Fr3FeF6 (Fm-3m, cubic); HSE06 hybrid DFT; unit cell volume: 913.1 Å³; number of atoms in the cell: 40; volume per atom: 22.83 Å³
CsYTe3O8 (R-3, rhombohedral); r2SCAN meta-GGA; unit cell volume (hexagonal axes): 1360 Å³; number of formula units Z: 6
RbSrZnBr5 (C2/c, monoclinic); r²SCAN+rVV10; volume of the conventional unit cell: 1159 Å³; number of formula units Z: 4
YHgTl (P-3m1); r2SCAN meta-GGA; cell volume V: 154.6 Å³; number of formula units Z: 2
LuSeF (P4/nmm, tetragonal); DFT (PBEsol); unit cell volume (Z = 2): 98.29 Å³; volume per atom: 16.38 Å³
Pb2ZrTiO6 (Pmm2, orthorhombic); SevenNet-0 (machine-learned potential); unit-cell volume: 145.0 Å³; number of atoms in the cell: 10
Nb12VAl3 (Pmmm); r2SCAN meta-GGA; volume of the conventional unit cell: 277.8 Å³; number of formula units Z: 1
TiAuNiAl (F-43m, cubic); optB88-vdW; volume of the conventional unit cell: 237.6 Å³; number of formula units Z: 4
defect chalcopyrite ZnGa2Se4; PET-OMAD-S (machine-learned potential); cell volume V (14 atoms): 329.1 Å³
BaBiO2(NO3) (Cm, monoclinic); r2SCAN meta-GGA; unit cell volume: 532.2 Å³; number of formula units Z: 4
Pd; DFT (PBE); unit-cell volume (4 atoms): 61.28 Å³
La2YCuO5 (C2/m, monoclinic); r2SCAN meta-GGA; unit cell volume: 608.8 Å³; number of atoms in the cell: 36; volume per atom: 16.91 Å³
Hf3Rh6ZnGa2 (Immm, orthorhombic); PET-MAD-S 1.6 (machine-learned potential); unit-cell volume: 366.5 Å³; number of formula units Z: 2; volume per atom: 15.27 Å³
Sr2HgP2 (I4/mmm, tetragonal); r²SCAN+rVV10; unit cell volume: 306.1 Å³; number of formula units Z: 2
PbMg3S2Se2 (Cmmm, orthorhombic); RPBE; unit cell volume (16 atoms): 360.5 Å³; volume per atom: 22.53 Å³
WN (I41md); rMS-RPBEl; cell volume: 81.75 Å³; number of formula units Z: 4